crystal & space group & system & theory & result \\
\hline
La2Mn2GaGe3 & I-4m2, No. 119 & - & PBE & magnetization M 0.00 Bohr magnetons per atom \\
AlIn3N4 & P-43m, No. 215 & - & PBE & cell volume per atom 14.5 Å³ per atom \\
TiCu2Zn & Fm-3m, No. 225 & - & PBEsol & ω_log 14.7 meV; product λ⟨ω²⟩ of EPC constant and mean square phonon frequency 88 meV²; thermodynamic critical field Hc at 0 K 0 mT \\
SiGe & Pmma, No. 51 & -1.5% biaxial strain parallel to (001) & r2SCAN & distance from silicon to the furthest atom in its first coordination sphere 2.386 angstrom; strain perpendicular to the (001) plane 1.075 % \\